{"compound": "CaScGa", "space_group": "P6_3/mmc, hexagonal", "method": "r²SCAN", "volume of the conventional unit cell [Å³]": 141.7, "number of atoms in the cell": 6}
{"compound": "Ni2CdZnO4", "space_group": "Cm", "method": "MACE-MPA-0 (machine-learned potential)", "remark": "not the ground state; doubtful: it relaxed to a cell whose proportions differ from the given one's by over 8%", "conventional cell volume (16 atoms) [Å³]": 205.2}
{"compound": "ZrSnF8", "space_group": "P4_2/m, tetragonal", "method": "r²SCAN", "cell volume (Z = 2) [Å³]": 363.8}
{"compound": "Na2SnS3", "space_group": "Cmc21", "method": "r²SCAN+rVV10", "unit-cell volume (Z = 4) [Å³]": 636.7}
{"compound": "Ni3Pb2S2", "space_group": "R-3m, rhombohedral", "method": "optB88-vdW", "volume of the conventional unit cell (hexagonal axes) [Å³]": 382.3, "number of formula units Z": 3, "volume per atom [Å³]": 18.21}
{"compound": "SrCaRu2O6", "space_group": "Amm2", "method": "GGA-PBE", "unit-cell volume [Å³]": 240.3, "number of formula units Z": 2, "volume per atom [Å³]": 12.02}
{"compound": "HfZn5", "space_group": "F-43m, cubic", "method": "r²SCAN", "cell volume [Å³]": 371.0, "number of formula units Z": 4}
{"compound": "ScNbPt2Sn2", "space_group": "Pmn2_1, orthorhombic", "method": "GGA-PBEsol", "cell volume V [Å³]": 245.4, "number of formula units Z": 2}